{"compound": "C9H8N4", "space_group": "P42/n", "method": "r²SCAN+rVV10 shifted to the HSE06 gap", "onset of direct absorption at 1 per μm [eV]": 7.44, "calculated onset above band gap [eV]": 0.07, "onset of direct absorption at 10 per μm [eV]": 7.52, "direct absorption at 589 nm [per μm]": 0.00, "efficiency of an ideal solar cell 0.5 μm thick by direct absorption [%]": 0.0}
{"compound": "Ag3Zn2Ga", "space_group": "Cmcm", "method": "r2SCAN", "states at the Fermi level [per eV per atom]": 0.25}
{"compound": "Sc4CoRu3", "space_group": "I4/mmm", "system": "(100) surface", "method": "r2SCAN", "adsorption energy of whole H2O in r2SCAN [eV]": -0.94}
{"compound": "Ba3Mg4Ag4", "space_group": "Immm", "method": "r2SCAN", "volume [Å³/atom]": 29}
{"compound": "amorphous Ge19Se55Te26", "method": "r²SCAN with HSE06's shift", "remark": "a learned potential made the glass; this method failed a lab check: Tauc gap, between like materials", "calculated Tauc gap [eV]": 1.250}
{"compound": "Sc6AlAs2Se3", "space_group": "C2/m", "method": "r2SCAN", "permittivity at 633 nm (ε1)": 1.8, "permittivity at 633 nm (ε2)": 10}
{"compound": "Ni2Be4Si", "space_group": "P63mc", "method": "r2SCAN", "mean Bader basin volume (Ni) [Å³]": 15.8, "mean Bader basin volume (Be) [Å³]": 2.1, "mean Bader basin volume (Si) [Å³]": 14.5}
{"compound": "LaBi2", "space_group": "Cmmm", "method": "r²SCAN+rVV10", "permittivity at 633 nm (ε1)": 2.5, "permittivity at 633 nm (ε2)": 22}
{"compound": "YPt2Si", "space_group": "Cmcm", "method": "r2SCAN", "formation energy [eV/atom]": -1.2}
{"compound": "Nb2SnC MAX phase", "space_group": "P63/mmc", "method": "r2SCAN", "net magnetic moment [μB/atom]": 0.0}
{"compound": "CdZnSe2", "space_group": "R3m", "method": "r²SCAN+rVV10", "electron density of states mass [m_e]": 0.11, "effective density of conduction states at 300 K [per cm³]": 9.2e+17, "distance to the next conduction band [eV]": 1.67, "hole mass [m_e]": 0.64, "hole density of states mass [m_e]": 1.5, "effective density of valence states at 300 K [per cm³]": 4.6e+19}
{"compound": "Ba2Cu3Se5", "space_group": "Cmmm", "method": "PBEsol", "volume [Å³/atom]": 26}
{"compound": "Cs3KBi2O5", "space_group": "Cm", "method": "HSE06", "calculated band gap [eV]": 3.8}
{"compound": "ZnBeS2", "space_group": "Pmc21", "method": "r2SCAN", "bulk over shear modulus": 1.79, "longitudinal sound speed [km/s]": 6.66, "transverse sound speed [km/s]": 3.77, "mean sound speed [km/s]": 4.19, "Debye temperature [K]": 486, "minimum lattice thermal conductivity [W/(m K)]": 1.2}
{"compound": "Sr2Pd5Au12", "space_group": "R-3m", "method": "r2SCAN", "permittivity at 633 nm (ε1)": -3.4, "permittivity at 633 nm (ε2)": 17}
{"compound": "NiAs-type VP", "method": "r2SCAN", "shear modulus [GPa]": 111, "Young's modulus [GPa]": 255, "Poisson ratio": 0.15, "density [g/cm³]": 4.86, "hydrostatic bulk modulus [GPa]": 114, "universal anisotropy index": 1.2, "experiment": "density 5 g/cm³ (hexagonal, theoretical density)"}